Within r2SCAN, Pd8Al2Bi (space group Cm) is found to have an average atomic basin volume of palladium from Bader analysis of 17.9 Å3, an average atomic basin volume of aluminum from Bader analysis of 6.9 Å3 and an average atomic basin volume of bismuth from Bader analysis of 18.7 Å3.